- monoclinic La₅Ti₃O₁₂ (space group #14), double counting: following, bands: pbesol, kelvin: 600: PBEsol+DMFT at 600 K share of a single magnetic ion species in the poorer gap edge's states by dynamical mean field theory (DMFT) 66 %